Simulation summary

Within GGA-PBEsol, CsNaS (P-6m2) is found to have a mean long-wavelength refractive index of 1.979.